Computed values

At the DFT-PBEsol level, tetragonal Sr4Sc4In3Ga (space group I4mm) shows a lowest optical phonon at the zone centre (negative if imaginary) of 58.15 cm⁻¹.
According to DFT-PBEsol, tetragonal Mn2Pt3 (space group I4/mmm) (remark: not the ground state) has a volume of 14.4 Å³ per atom.
At the DFT (r2SCAN) level, orthorhombic ordered In0.5Al0.5N (space group Pna21) shows a density of 5.54 g/cm³, an energy above competing phases of 14 meV/atom and a cohesive energy of 4.74 eV/atom.
According to DFT (r2SCAN), orthorhombic CaGe (space group Cmcm) has a mean on site force constant (Ca) of 69 N/m and a mean on site force constant (Ge) of 93 N/m.